DFT results

SnMgP2 [P3m1] by SevenNet-l3i5 (machine-learned potential) => cell volume V 103.2 Å³, number of formula units Z 1
Sr3(BO3)2 [Pnnm] by r²SCAN => cell volume V 319.7 Å³, number of formula units Z 2
CrCu5 [Cmmm] by r2SCAN+rVV10 (remark: not the ground state) => cell volume V (12 atoms) 143.4 Å³
Ni5Rh4Co2 [P-1] by r²SCAN (remark: doubtful) => cell volume V (Z = 1) 132.2 Å³
Pb5O2F6 [P1] by PBE => cell volume V 289.1 Å³, number of formula units Z 1
NiMg2O3 [Immm] by HSE06 => cell volume V (Z = 2) 110.2 Å³, volume per atom 9.180 Å³
SnTl2S3 [C2/m] by PBEsol => cell volume V (24 atoms) 639.8 Å³, volume per atom 26.66 Å³
MgO [F-43m] by r²SCAN => cell volume V (Z = 4) 95.06 Å³, volume per atom 11.88 Å³
Pt3Fe2 [Fdd2] by MEAM (force field) => cell volume V 550.4 Å³, number of formula units Z 8, volume per atom 13.76 Å³
Cd4Sb2Se [I4/mmm] by PBEsol+D3(BJ) => cell volume V 381.7 Å³, number of formula units Z 2, volume per atom 27.27 Å³
Bi2Te3O10 [C2/c] by MACE-MPA-0 (machine-learned potential) (remark: doubtful: it relaxed to a cell whose proportions differ from the given one's by over 8%) => cell volume V 1057 Å³, number of atoms in the cell 60, volume per atom 17.62 Å³
Pd5Be4P [R-3m] by r²SCAN => cell volume V (hexagonal axes, 30 atoms) 354.9 Å³
Li2Mg2SbP [P4mm] by r²SCAN => cell volume V 129.0 Å³, number of atoms in the cell 6
Ta2W3Ge [R-3m] by r2SCAN+SOC => cell volume V (hexagonal axes, Z = 3) 301.2 Å³, volume per atom 16.73 Å³
BaCuAlSi2 [I-4m2] by r2SCAN+SOC => cell volume V 198.5 Å³, number of formula units Z 2, volume per atom 19.85 Å³
Sn5Ir6B2 [P-62m] by r2SCAN+rVV10 => cell volume V (13 atoms) 212.6 Å³